Crystal	Symmetry	Case	Functional	Remark	Result	measured
β-MoSi2	P6222	H_{i} center, optimal growth conditions for forming the defect	r2SCAN with HSE06 band edges	-	formation energy (charge +1, Fermi level at VBM) 2.30 eV; formation energy (charge 0, Fermi level at VBM) 2.84 eV; formation energy (charge -1, Fermi level at VBM) 4.01 eV	-
orthorhombic HoScZn(210) surface	Pnma	-	PBEsol	-	electron work function 3.6 eV	-
tetragonal MgC2	P42/mnm	-	optB88-vdW	-	softest optical mode frequency at q = 0 (negative if unstable) -111.5 cm⁻¹	-
melt-quenched amorphous W–Ta–B (58 at.% W, 5 at.% Ta and 37 at.% B)	-	-	r²SCAN	a learned potential made the glass	mass per unit volume 15.8 g/cc	-
monoclinic Tl2Rh2PuO6	C2/m	-	r²SCAN	-	calculated VBM–CBM gap 0.1 eV	-
rock-salt YN	Fm-3m	+2% uniaxial deformation along [001]	GLLB-SC	-	calculated VBM–CBM gap 1.5 eV	unstrained YN (Fm-3m): band gap 1.5 eV
tetragonal SrAgAs	I41md	-	r2SCAN+rVV10	-	ratio of absorption cross-section to particle volume for a small sphere suspended in water at wavelengths of 400 to 700 nm 12 μm²/μm³; ratio of absorption cross-section to particle volume for a small sphere suspended in water at wavelengths of 700 to 1350 nm 1.7 μm²/μm³	-
NbS3-I	-	non-spin-polarized	r2SCAN+rVV10	-	mean atomic volume 19 Å3/atom	-